r²SCAN gives Ag2GeS3 [Cc] (remark: signs depend on the cell's orientation) an electro-optic tensor element r11 of 4.99 pm/V, an electro-optic tensor element r62 of -4.97 pm/V, an electro-optic tensor element r21 of -4.93 pm/V, an electro-optic tensor element r42 of 4.32 pm/V, an electro-optic tensor element r23 of 3.57 pm/V and an electro-optic tensor element r51 of 3.21 pm/V.
HSE06 gives the (11-20) surface of BaCaAu2As2 [P-3m1] (8.9 Å film) a theoretical direct band gap of 0.256 eV.
HSE06 gives C18H18N4O8S2Zn [P-1] a theoretical band gap of 3.52 eV.
r2SCAN with HSE06 band edges predicts that the Be3Zr–a-ZrO2 interface (remark: a learned potential made the glass; doubtful) has a p-type Schottky barrier height of 4.182 eV.
r2SCAN+rVV10 gives Ag(110)/CdAs2(110) (remark: this method failed a lab check: work of separation) a W_sep of 1.39 J m⁻².
HSE06 gives Ru3Nb [I4/mmm] (remark: doubtful: it includes the strain energy of another functional's geometry) a total energy with respect to the P63/mmc structure of 73.30 meV/atom.
r²SCAN predicts that Y12Co6Si [Im-3] has a heat of formation of -0.14 eV/atom.
r²SCAN predicts that Fe2CoAs2P4 [P-1] has a G-modulus of 142 GPa and a Young modulus of 334 GPa.
r²SCAN predicts that ZrTi2Bi [P42/mmc] has a crystallographic density D_x of 8.07 g/cm3, an energy above the convex hull of competing phases of 143 meV/atom, a cohesive energy (E_coh) of 4.51 eV/atom and a density of states at the Fermi level of 1.06 per eV per atom.
r²SCAN gives Ta3FeN [Cmcm] an elastic stiffness constant C44 of 115 GPa, an elastic stiffness constant C55 of 148 GPa and an elastic stiffness constant C66 of 163 GPa.
r²SCAN gives AlNi2Si [P4/mmm] an average Bader volume of Ni of 14.1 Å³, an average Bader volume of Al of 6.3 Å³ and an average Bader volume of Si of 10.6 Å³.
MN15-L gives ZrAl2BaO6 [P-3m1] a theoretical band gap of 2.67 eV.
r2SCAN+rVV10 gives Nb3S4(11-20)/MnTe(10-10) (remark: this method failed a lab check: work of separation) a W_sep of 0.63 J m⁻².
r²SCAN gives L21 SnHfPd2 a theoretical band gap of 0.00 eV.
r2SCAN with HSE06 band edges predicts that a Ti3SiC2/GaAs(100) stack (remark: this method failed a lab check: a barrier's change between two contacts on one III–V crystal; this method failed a lab check: a barrier's change between two nitrides or other such compounds on Si or Ge) has an n-type Schottky barrier height of 0.382 eV and a p-type Schottky barrier height of 0.843 eV.
GGA-PBEsol predicts that CuMgP (10-10) [P63mc] (slab thickness = 6.8 Å) has a surface IP of 4.44 eV.
r²SCAN gives Rh3Mg2Sc [P-3m1] a CIELAB lightness of 78, an a* value of 0.00, a CIELAB b* of 4 and a chroma C* of 4.
r²SCAN gives GaIn6Ca2 [Cmmm] a heat of formation of -0.27 eV/atom.
r2SCAN+rVV10 gives 2H-NbS2 [P63/mmc] a largest sphere-integrated spin magnetic moment of 0.42 μ_B.
r²SCAN gives TaP [P-62m] a crystallographic density D_x of 9.844 g/cm3, a mean nearest-neighbor separation of 2.429 angstrom, a length of lattice vector a of 6.194 angstrom, a cell length c of 3.228 angstrom and an avg. NN distance at the P site (5 neighbors) of 2.486 angstrom. In experiments on TaP (tetragonal, I41md), the density is 11.15 g/cm³.
HSE06 gives TiCuBaS3 [Cmcm] a high-frequency dielectric constant of 7.00, an optical index n of 2.65, an optical birefringence of 0.393, an electronic zero-frequency reflectivity R(0) of 0.204 and a high-frequency polarizability α_∞ of 19.6 Å³ per formula unit.
HSE06 predicts that a pair made of a nitrogen-on-oxygen substitution and a gallium vacancy in ZnGaInO4 [P2/m] (ordered alloy structure) (remark: the host may rearrange around N_O–v_Ga(+4); N_O–v_Ga(+4) may not be converged; shallow levels aren't counted) has a highest stable charge state q_max of 4 e.
r²SCAN predicts that Pb substituting for Mg in BaCa2Mg2Sn2 [R-3m] (1 in 8) has a length of lattice vector a of 5.138 angstrom, a cell length c of 28.95 angstrom, a mean dopant-site bond length (CN = 6) of 3.194 angstrom and a change in average atomic volume of 1.252 %.
r²SCAN predicts that a neutral silver interstitial in Ag3PdBa2Sb4 [P-4m2] (30 atoms/cell) (remark: doubtful) has a N(E) within ~0.4 eV of E_F of 0.350 states/eV per atom.